At the HSE06, of the electrons alone, at long wavelengths level, K₂O₈S₂ (space group P1̄) shows a birefringence of 0.090 and a refractive index of 1.450. Experiment gives it a refractive index of 1.461 (triclinic, 293 K).
According to r2SCAN, of the electrons alone, BiI₂S₂Sb (space group P2₁/m) has a birefringence of 0.801 and a refractive index of 2.971.